Formula & Symmetry & Functional & Result \\
\hline
Ca₂Pt₂Ge₃ & Cmcm & r²SCAN & density of states at the Fermi energy including spin-orbit interaction 0.27 per eV per atom \\
La₃Pt₄In₇ & C2/m & r²SCAN & density of states at the Fermi energy including spin-orbit interaction 0.49 per eV per atom \\
ordered In₁.₅Ga₄.₅Sn & Immm & r²SCAN & density of states at the Fermi energy including spin-orbit interaction 0.37 per eV per atom \\
Hf₂TiAlC & P4/mmm & r²SCAN & density of states at the Fermi energy including spin-orbit interaction 0.58 per eV per atom; spin-orbit-corrected cohesive energy E_coh 6.17 eV per atom \\
Zr₂CoPt₉ & P4/mmm & r²SCAN & density of states at the Fermi energy including spin-orbit interaction 0.59 per eV per atom; spin-orbit-corrected cohesive energy E_coh 5.93 eV per atom \\
Ba₂AuIn₇ & P4mm & r²SCAN & density of states at the Fermi energy including spin-orbit interaction 0.35 per eV per atom \\
CdInSnS₄ & Imma & r²SCAN & density of states at the Fermi energy including spin-orbit interaction 0.35 per eV per atom \\
Hf₆MnSe₂ & P6̄2m & r²SCAN & density of states at the Fermi energy including spin-orbit interaction 0.53 per eV per atom \\
HgSnS & Cmcm & r²SCAN+rVV10 & density of states at the Fermi energy including spin-orbit interaction 0.07 per eV per atom \\
YBi₄S₇ & Cm & r²SCAN+rVV10 & density of states at the Fermi energy including spin-orbit interaction 0.26 per eV per atom \\
Hf3InB & Pm-3m & r²SCAN & density of states at the Fermi energy including spin-orbit interaction 0.47 per eV per atom \\
ScMgPtZn & F4̄3m & r²SCAN & density of states at the Fermi energy including spin-orbit interaction 0.48 per eV per atom; spin-orbit-corrected cohesive energy E_coh 3.83 eV per atom \\
Ca₂TiIr₄Si₃ & P4̄m2 & r²SCAN & density of states at the Fermi energy including spin-orbit interaction 0.45 per eV per atom; spin-orbit-corrected cohesive energy E_coh 5.80 eV per atom \\
WMo2Ga8 & C2/m & r²SCAN & density of states at the Fermi energy including spin-orbit interaction 0.06 per eV per atom \\
TaCrMn & Imma & r²SCAN & density of states at the Fermi energy including spin-orbit interaction 1.00 per eV per atom; spin-orbit-corrected cohesive energy E_coh 4.75 eV per atom \\
Ta₁₂O₂₉(PO₄) & C2 & r²SCAN & density of states at the Fermi energy including spin-orbit interaction 0.18 per eV per atom; spin-orbit-corrected cohesive energy E_coh 7.06 eV per atom \\
La2WC2 & P42/mnm & r²SCAN & density of states at the Fermi energy including spin-orbit interaction 0.59 per eV per atom; spin-orbit-corrected cohesive energy E_coh 6.37 eV per atom \\
tantalum monoxide & Pm3̄m & r²SCAN & density of states at the Fermi energy including spin-orbit interaction 0.27 per eV per atom; spin-orbit-corrected cohesive energy E_coh 7.33 eV per atom \\
Ti3MoSn2 & Cmmm & r²SCAN & density of states at the Fermi energy including spin-orbit interaction 0.55 per eV per atom \\
Tl₅CrSe₄ & C2/m & r²SCAN+rVV10 & density of states at the Fermi energy including spin-orbit interaction 0.05 per eV per atom \\
ScTiIr₂ & P4/mmm & r²SCAN & density of states at the Fermi energy including spin-orbit interaction 0.85 per eV per atom; spin-orbit-corrected cohesive energy E_coh 6.31 eV per atom \\
Ba₂Au₃Zn₅ & Ibam & r²SCAN & density of states at the Fermi energy including spin-orbit interaction 0.46 per eV per atom \\
Ca₂Pt₆BP & Pmmn & r²SCAN & density of states at the Fermi energy including spin-orbit interaction 0.34 per eV per atom; spin-orbit-corrected cohesive energy E_coh 5.26 eV per atom \\
CoPtSb₆ & C2/m & r²SCAN+rVV10 & density of states at the Fermi energy including spin-orbit interaction 0.41 per eV per atom \\